Computed values

r2SCAN meta-GGA run on RaSr5O6 (C2/m, No. 12) finished: mean Bader charge on radium atoms = 1.48 e, mean Bader charge on strontium atoms = 1.54 e, mean Bader charge on oxygen atoms = -1.53 e
r2SCAN meta-GGA run on MgPt7Ge2 (I4/mmm, No. 139) finished: real part of the dielectric function at 633 nm = -5.1, absorptive part ε_2 of the complex permittivity for 633 nm light = 25
r2SCAN+rVV10 run on OsBr6Cl2 (P21/c, No. 14) finished: cell volume per atom = 28.6 Å^3/atom
r2SCAN meta-GGA run on Sr2Pd2Zn3 (C2/m, No. 12) finished: Sr 4d contribution to N(E_F) in states per eV per Sr atom = 0.60, Pd 4d contribution to N(E_F) in states per eV per Pd atom = 0.13, Zn 3d contribution to N(E_F) in states per eV per Zn atom = 0.007
r2SCAN meta-GGA run on Zn2Ga4Sn (C2/m, No. 12) finished: electric field gradient V_zz at Zn = -5.05 ×10²¹ V/m², electric field gradient asymmetry η at the zinc nucleus = 0.04, magnitude of C_Q(Zn) = 14.9 MHz, highest Zn NQR frequency = 4.47 MHz, electric field gradient V_zz at Ga = 4.45 ×10²¹ V/m², electric field gradient asymmetry η at the gallium nucleus = 0.06
r2SCAN+SOC run on Zr2ON2 (P1, No. 1) finished: r²SCAN bandgap including SOC = 2.06 eV
r2SCAN meta-GGA run on CaMg4Ag2 (P42/mnm, No. 136) finished: cell volume per atom = 22.7 Å^3/atom
DFT-LDA run on Hf2Ti2N3Cl2 (P-3m1, No. 164) finished: magnetization M = 0.00 μ_B/atom
HSE06 hybrid DFT run on In4AlP2Sb3 (Imm2, No. 44) finished: calculated E_g = 0.60 eV
r2SCAN meta-GGA run on CrMnIrGe (F-43m) finished: Cr 3d contribution to N(E_F) in states per eV per Cr atom = 1.18, Mn 3d contribution to N(E_F) in states per eV per Mn atom = 0.15, Ir 5d contribution to N(E_F) in states per eV per Ir atom = 0.47, Ge 4s contribution to N(E_F) in states per eV per Ge atom = 0.025, Ge 4p contribution to N(E_F) in states per eV per Ge atom = 0.14
r2SCAN with HSE06 band edges run on ScRh/SiGe(100) stack (remark: this method failed its lab check) finished: n-type Schottky barrier = 0.44 eV, p-type Schottky barrier = 0.59 eV
r2SCAN meta-GGA run on YAcO2Se (P4mm, No. 99) finished: F_vib including zero-point energy at 50 K = 43 meV/atom, F_vib including zero-point energy at 100 K = 40 meV/atom, F_vib including zero-point energy at 200 K = 24 meV/atom, F_vib including zero-point energy at 298 K = -2 meV/atom, F_vib including zero-point energy at 600 K = -120 meV/atom, F_vib including zero-point energy at 1000 K = -335 meV/atom
r2SCAN meta-GGA run on HfCuSn (P63mc, No. 186) finished: total e–ph coupling constant = 0.28, proportion of the total e-ph coupling strength λ carried by the three lowest-lying branches = 33 %, critical temperature for superconductivity = 0.00 K, anisotropic superconducting transition temperature = 0.00 K, phonon-enhanced Sommerfeld coefficient = 2.8 mJ/(K² mol of formula units), N_↑(E_F) + N_↓(E_F) = 0.31 per eV per atom
r2SCAN meta-GGA run on Co3Rh5 (P4/mmm, No. 123) (remark: doubtful) finished: cell volume per atom = 13.0 Å^3/atom
r2SCAN meta-GGA run on Mg14NbGa (Amm2, No. 38) finished: cell volume per atom = 21.3 Å^3/atom
r2SCAN meta-GGA run on ScRhSn2 (Cmcm) (remark: metallic, and in good metals electrons carry most of the heat) finished: B/G = 3.27, v_l = 4.38 km s⁻¹, shear-wave speed c_s = 2.04 km s⁻¹, average sound velocity = 2.30 km s⁻¹, θ_D = 250 K, κ_L,min = 0.63 W/m·K